Calculations on Ca2InSbO6 (P21/c) with Boltzmann equation in r2SCAN yield an off-diagonal share of the lattice thermal conductivity at 300 K from r2SCAN Boltzmann transport of 11.06 %, a highest-to-lowest directional ratio of lattice thermal conductivity κl at 300 K obtained by solving the BTE with r2SCAN force constants of 1.09, a lattice contribution to the thermal conductivity along the least conducting axis at 300 K, calculated by solving the BTE with the r²SCAN functional of 4.84 W m⁻¹ K⁻¹, a mean relative phonon linewidth at 300 K (r2SCAN) of 2.3 % and an average lattice thermal conductivity at 300 K from the Boltzmann transport equation with r2SCAN of 5.01 W m⁻¹ K⁻¹.
Calculations on PtZn7 (Fm-3m) (+1.5% biaxial strain in the (110) plane) with SevenNet-0 (machine-learned potential) yield a volume per atom of 14.5 Å^3/atom.
With r²SCAN, we obtain for Zr4RhGa (I422) a unit-cell parameter a of 6.682 Å and a lattice constant c of 5.351 Å.
Calculations on a self-trapped electron in LaYTe3 (Cmcm) with r2SCAN+rVV10 (remark: no self-trapped carrier was found) yield a self-trapping energy of 0.00 eV.
With r2SCAN+rVV10, we obtain for a cubic MgAg(110)/TiSi2(111) (Fddd) stack, coincidence cell 3 a work of separation (WoS) of 1.62 J m-2, a shortest interatomic distance across the interface of 2.43 Å and a work function difference (MgAg minus TiSi2) of -0.403 eV.
Calculations on zinc tungstate (ZnWO4) (P2/c) (temperature: 1600) with PET-MAD, by classical dynamics yield an average linear CTE (300–1600 K, MD with a universal MLIP) of 13.1 10⁻⁶/K.
Calculations on tetragonal tungsten bronze K2LaNb5O15 (P4/mbm) (-3.6% biaxial strain in the (001) plane) with AM05 yield an effective mass of electrons of 0.64 m_e.
Calculations on Rb2KFeF6 (Fm-3m) with r2SCAN+U yield a formation energy of -2.95 eV/atom.